AgAu2I3 (Cmc2_1); HSE06 hybrid DFT; calculated band gap 2.03 eV